Computed values

Ba1 Er2 O5 Zn1 (space group Pnma, No. 62) by r2SCAN meta-GGA => me* 0.90 m_e
Bi1 Eu3 O14 Pb4 (space group R-3m, No. 166) by r2SCAN meta-GGA => me* 5.40 m_e
antifluorite dicalcium silicide by r2SCAN meta-GGA => me* 0.49 m_e
Ca1 Nb3 O8 (space group Cm, No. 8) by HSE06 hybrid DFT => me* 1.30 m_e